ordered MgAu₂Se₁.₅S₂.₅ in P1, No. 1 | WC | MgAu₂Se₄–MgAu₂S₄ mixing energy (I41/a endmembers as reference) 5.409 meV/atom